| compound | symmetry | case | functional | density of states within about 0.4 eV of the Fermi energy [states/eV per atom] | strain energy [meV per atom] | σ_uniaxial (tensile > 0) [GPa] |
|---|---|---|---|---|---|---|
| TiMo3S4Te4 | P3m1 | uniaxial ε_[11-20] = +1%, ε_⊥ = 0 | r²SCAN+D3(BJ) | 0.326 | 0.866 | 1.343 |